CaIr4Zn8 in I4/mmm, #139
functional: r2SCAN
density of electronic states at εF: 0.33 per eV per atom

Ti3CuAl2N in Fd-3m, #227
functional: r2SCAN
density of electronic states at εF: 0.65 per eV per atom